Computed values

[PET-OMat-S (machine-learned potential)] tetragonal MnFe2Ni3 (P4/mmm, #123): volume of the conventional unit cell = 67.84 Å³, number of formula units Z = 1
[PET-OMat-S (machine-learned potential)] cubic Ag2CdPb (Fm-3m, #225): volume of the conventional unit cell = 355.5 Å³, number of atoms in the cell = 16
[r2SCAN] ScAg2Si2 (I4/mmm): volume of the conventional unit cell (10 atoms) = 174.2 Å³
[GAM] TaNbCo2Si2 (P-4m2): volume of the conventional unit cell (6 atoms) = 86.50 Å³, volume per atom = 14.42 Å³
[r2SCAN] rhombohedral Sn3BiTe4 (R-3m, #166): volume of the conventional unit cell (hexagonal axes) = 780.2 Å³, number of atoms in the cell = 24
[r2SCAN+D3(BJ)] As2OSe2 (P21): volume of the conventional unit cell (Z = 2) = 219.9 Å³
[PET-OMAD-S (machine-learned potential)] stannite Cu2CdGeSe4 (I-42m, #121): volume of the conventional unit cell (Z = 2) = 361.6 Å³, volume per atom = 22.60 Å³
[r2SCAN] orthorhombic CaY4AgAlBi (Ima2, #46): volume of the conventional unit cell (Z = 4) = 890.6 Å³, volume per atom = 27.83 Å³
[r2SCAN] orthorhombic KY(TeO3)2 (Pnma, #62): volume of the conventional unit cell = 702.4 Å³, number of atoms in the cell = 40
[PET-OMat-S (machine-learned potential)] monoclinic NaCr2S4 (P2/m, #10): volume of the conventional unit cell (Z = 1) = 140.3 Å³, volume per atom = 20.04 Å³
[r2SCAN+D4] β-InSe (P63/mmc, #194): volume of the conventional unit cell (8 atoms) = 239.4 Å³
[PBE+D3(BJ)] SrAlSi (P-6m2): volume of the conventional unit cell (3 atoms) = 72.39 Å³